Calculated properties

Formula, Space group, Case, Functional, Result
MgMnAl, "Pmmm, No. 47", -, HSE06 hybrid DFT, theoretical band gap 0.0 eV
CeGdCu2O2Te2, "P4mm, No. 99", -, r2SCAN meta-GGA, in-plane (ab) electron effective mass 1.2 m_e
CaCu4Ga, P-6m2, -, r2SCAN meta-GGA, elastic stiffness constant C11 140 GPa; elastic stiffness constant C12 62.6 GPa; elastic stiffness constant C13 80.2 GPa; elastic stiffness constant C33 182 GPa; elastic stiffness constant C44 48.2 GPa
As2SeS2, "P2_1/c, No. 14", S_{i}, r2SCAN+rVV10 with HSE06 band edges, full width at half maximum of the emission band at 300 K for electron capture at charge +1 0.29 eV
Al4C3(0001)/AuBr(001) interface, -, -, r2SCAN+rVV10, work of separation per unit area 0.29 J/m²; shortest nearest-neighbour distance across the interface 3.27 angstrom; interface dipole (ID) -0.04 eV
Fe2AlGe, "I4/mmm, No. 139", -, PET-OMat-S (machine-learned potential), modulus of rigidity (Hill average) 92.93 GPa; Young's modulus E in the Hill approximation 237.2 GPa; highest zone-center phonon frequency of the computed cell 367.5 cm^-1; total energy with respect to the P4/mmm configuration with 67% unlike-atom pairs -13.53 meV atom⁻¹; Hill-averaged Poisson ratio 0.276; longitudinal sound velocity vl (polycrystalline) 6.352 km s⁻¹
Zr3NbC4, R-3m, -, time-dependent r2SCAN, energy loss at the strongest EEL peak by time-dependent density functional theory 21.8 eV
"Ag(111)/RbSmO2(10-14) interface, fit 2", -, -, r2SCAN+rVV10, shortest nearest-neighbour distance across the interface 2.37 angstrom; interface dipole (ID) 2.25 eV